Simulation summary

| Crystal | Space group | System | Functional | Remark | Result |
|---|---|---|---|---|---|
| Ca2RhSnGe | C2/m | - | r2SCAN | - | wavelength at the reflectance minimum 650 nm; reflectance at the local minimum of the reflection spectrum 42 % |
| chalcopyrite AlCuTe2 | - | temperature: 900, bands: hse06, doping: 19 | Boltzmann transport at a constant relaxation time (r2SCAN's bands fitted to HSE06's, with spin-orbit coupling) | - | n-type Seebeck coefficient S (10¹⁹ cm⁻³, 900 K, CRTA) -511 μV/K; transport effective mass at an electron density of 10¹⁹ cm⁻³ and 900 K 0.45 mₑ; complexity factor at 900 K under 10¹⁹ cm⁻³ electron doping 7.8; doping-optimized n-type power factor at 900 K for a 10 fs scattering time 122.6 μW/(cm K²); n-type PF_max (best axis, 900 K, τ = 10 fs) 134.6 μW/(cm K²); n-type PF_best/PF_worst at 900 K and the optimal doping for the best axis 1.4 |
| AlAuHo | Pnma, No. 62 | - | r2SCAN | - | NN Au–Al separation 2.60 Å; NN Ho–Au separation 3.01 Å |
| UPr3O6Cl3 | P63/m, No. 176 | - | r2SCAN | 4f levels left out | E_hull 0.0 meV per atom; calculated density 6.60 g/cm³ |
| Pd12Bi3Te | P4/mmm | - | r2SCAN | - | Pd 4d partial density of states at the Fermi level per eV per Pd atom 0.60; Bi 6s partial density of states at the Fermi level per eV per Bi atom 0.051; Bi 6p partial density of states at the Fermi level per eV per Bi atom 0.65; Te 5s partial density of states at the Fermi level per eV per Te atom 0.048; Te 5p partial density of states at the Fermi level per eV per Te atom 1.44 |
| CaMnSi | P4/nmm | - | r2SCAN+rVV10 | - | elongation ratio of the Wulff shape 1; equilibrium crystal shape (ECS) flatness 2.01; proportion of the equilibrium particle surface occupied by the dominant facet type 43 %; average surface energy γ_avg of the Wulff particle 1.02 J/m2; 5 nm particle formation energy -0.340 eV/atom |
| Na2CO3 | P21/m, No. 11 | - | r2SCAN | - | electron effective mass m* 0.62 mₑ |
| Bi2LuO4I | P4/mmm, No. 123 | - | r2SCAN | - | Lu root mean square displacement (1D RMSD) at 0 K 0.032 Å; Bi root mean square displacement (1D RMSD) at 0 K 0.030 Å; O root mean square displacement (1D RMSD) at 0 K 0.056 Å; I root mean square displacement (1D RMSD) at 0 K 0.044 Å |
| NiRuSe4 | P21/c | - | r2SCAN | - | mean Ni on-site force constant 94 N/m; mean Ru on-site force constant 256 N/m; mean Se on-site force constant 170 N/m |
| La2Co2In2C | C2/m | - | r2SCAN | - | lanthanum electric field gradient (Vzz) 4.01 ×10²¹ V/m²; EFG asymmetry parameter η at the La site 0.75; La quadrupolar coupling magnitude 20.0 MHz; highest pure quadrupole resonance frequency of lanthanum 4.02 MHz; cobalt electric field gradient (Vzz) 3.36 ×10²¹ V/m²; EFG asymmetry parameter η at the Co site 0.53 |
| PbTi2GeO6 | Fm-3m | at 8 GPa | evGW@r2SCAN | - | calculated band gap 3.44 eV |
| InPt2Ba3O9 | P63/mmc, No. 194 | - | r2SCAN | - | plasma energy 0.86 eV; RMS Fermi velocity 0.85 ×10⁵ m/s; interconnect figure of merit ρλ 62.4 ×10⁻¹⁶ Ω m²; smallest principal plasma frequency 0.64 eV; maximum plasma frequency 1.17 eV; ρλ along the most favorable axis 37.8 ×10⁻¹⁶ Ω m² |
| Ca3F7 | C2/m, No. 12 | - | r2SCAN | - | shear modulus G 32.6 GPa; tensile modulus 83.6 GPa; Poisson ratio (ν) 0.28; calculated density 3.30 g/cm³; bulk modulus −V(∂P/∂V) 53.3 GPa; universal anisotropy index A^U 1.8 |
| C11H11ClN2O | P21, No. 4 | - | r2SCAN+rVV10 | - | carbon 2p occupation number per atom 2.7; band center ε_2p − E_VBM of occupied C states -5.42 eV; hydrogen 1s occupation number per atom 0.7; band center ε_1s − E_VBM of occupied H states -6.47 eV; oxygen 2p occupation number per atom 4.7; band center ε_2p − E_VBM of occupied O states -3.09 eV |
| SnZrTe | P4/nmm, No. 129 | - | r2SCAN | - | average surface energy γ_avg of the Wulff particle 0.58 J/m2; proportion of the equilibrium particle surface occupied by the dominant facet type 44 %; equilibrium crystal shape (ECS) flatness 1.96; elongation ratio of the Wulff shape 1; particle sphericity from the Wulff construction 0.84; 5 nm particle formation energy -0.655 eV/atom |
| YCaRbBr6 | P-31c, No. 163 | - | r2SCAN+rVV10 | - | NN Y–Br separation 2.80 Å; NN Ca–Br separation 2.88 Å; NN Rb–Br separation 3.37 Å |